{"formula": "SrCaSi", "sg": "Pnma", "case": "temperature: 900", "xc": "a constant relaxation time in r²SCAN with spin-orbit coupling", "Seebeck coefficient without doping at 900 K [μV/K]": -314}